First-principles data

Q: What does r²SCAN give for La2Ru2Zn3 [C2/m]?
A: The real dielectric function ε_1(633 nm) is 2.0 and the imaginary part of the dielectric constant at a wavelength of 633 nm is 20.

Task: estimate the r2SCAN with HSE06 band edges result for interstitial O in TeO2 [Fdd2] (in the growth that favours it most) (remark: further charges may be stable).
Answer: defect formation energy at the valence band maximum (q = 0) 1.99 eV and defect formation energy at the valence band maximum (q = -2) 6.45 eV